Calculated properties

Compound & Space group & Theory & Remark & Result \\
\hline
GaPbLiF$_6$ & #163 & r²SCAN & - & unit cell volume (18 atoms) 243.2 Å³; volume per atom 13.51 Å³ \\
Sn$_8$Rh$_3$Ru & #89 & HSE & - & unit cell volume 232.4 Å³; number of atoms in the cell 12 \\
B2 ZnSc & - & MACE-MPA-0 (machine-learned potential) & - & unit cell volume (2 atoms) 37.36 Å³ \\
VLiC$_2$O$_6$ & #148 & HSE & - & unit cell volume (hexagonal axes, Z = 3) 278.9 Å³ \\
TiZrAsH & #129 & r²SCAN & - & unit cell volume 112.2 Å³; number of atoms in the cell 8; volume per atom 14.03 Å³ \\
HgRbKTe & #216 & SevenNet-0+D3(BJ) (machine-learned potential) & - & unit cell volume 578.6 Å³; number of formula units Z 4; volume per atom 36.16 Å³ \\
Ti$_2$HfSiO$_8$ & #47 & SevenNet-l3i5 (machine-learned potential) & - & unit cell volume (12 atoms) 128.1 Å³ \\
InGaAs2 & R-3m & GGA-PBE & - & unit cell volume (hexagonal axes) 259.8 Å³; number of formula units Z 3 \\
ZrCa$_6$S$_8$ & #225 & r²SCAN & - & unit cell volume (60 atoms) 1446 Å³ \\
RhMo & #123 & r²SCAN+SOC & - & unit cell volume 28.97 Å³; number of formula units Z 1 \\
Al$_3$Ni$_2$Ge & #62 & r²SCAN & - & unit cell volume (Z = 4) 353.5 Å³ \\
CrSiO3 & Pnma & r²SCAN+U & - & unit cell volume 219.4 Å³; number of atoms in the cell 20 \\
WSe$_3$ & #221 & r²SCAN & - & unit cell volume 118.5 Å³; number of formula units Z 1; volume per atom 29.63 Å³ \\
Ga$_2$ZnPd$_4$Ni & #123 & r²SCAN & - & unit cell volume 110.4 Å³; number of formula units Z 1 \\
Ga$_2$Li$_3$ & #166 & r²SCAN & - & unit cell volume (hexagonal axes) 223.2 Å³; number of formula units Z 3; volume per atom 14.88 Å³ \\
FeNi & #129 & GGA-PBE & - & unit cell volume 45.43 Å³; number of atoms in the cell 4; volume per atom 11.36 Å³ \\
Ga$_2$Sc$_4$Ca$_4$O$_{13}$ & #121 & r²SCAN & - & unit cell volume 790.3 Å³; number of formula units Z 2 \\
TbRhH2 & Fm-3m & r²SCAN & - & unit cell volume 185.0 Å³; number of formula units Z 4; volume per atom 11.56 Å³ \\
Y2RuGe & Amm2 & r²SCAN & - & unit cell volume (Z = 2) 177.4 Å³; volume per atom 22.18 Å³ \\
CsBr$_2$Cl & #26 & r²SCAN+rVV10 & - & unit cell volume (8 atoms) 291.6 Å³; volume per atom 36.45 Å³ \\
ZrAu$_3$NaTe$_4$ & #111 & PET-MAD-S 1.6 (machine-learned potential) & - & unit cell volume (9 atoms) 277.9 Å³ \\
La$_{12}$GeSi$_6$ & #204 & r²SCAN & - & unit cell volume 1140 Å³; number of atoms in the cell 38 \\
In$_2$Sr$_3$Si$_4$ & #12 & r²SCAN & - & unit cell volume 463.3 Å³; number of formula units Z 2 \\
Co$_2$CeB$_2$C & #139 & SG4 & - & unit cell volume 127.4 Å³; number of formula units Z 2 \\
half-Heusler PtTiGe & - & HSE & - & unit cell volume (12 atoms) 208.5 Å³; volume per atom 17.37 Å³ \\
Sr2TiSnO6 & P4/mmm & r²SCAN & - & unit cell volume (10 atoms) 126.7 Å³; volume per atom 12.67 Å³ \\
Pu2Te5 & Cmcm & r²SCAN+D4 & - & unit cell volume (28 atoms) 849.5 Å³ \\
chalcopyrite InCuSe$_2$ & - & PBE+D4 & - & unit cell volume (16 atoms) 392.9 Å³ \\
cubic BaSi$_2$ & - & GGA-PBE & - & unit cell volume 308.0 Å³; number of formula units Z 4 \\
spinel V$_2$FeO$_4$ & - & revPBE+D3 & D3 may have made this false & unit cell volume 580.7 Å³; number of atoms in the cell 56; volume per atom 10.37 Å³ \\
ReRbCsO$_4$ & #82 & r²SCAN+rVV10 & - & unit cell volume 392.7 Å³; number of atoms in the cell 14; volume per atom 28.05 Å³ \\
GaNbO4 & Pnc2 & HSE & - & unit cell volume (12 atoms) 127.2 Å³ \\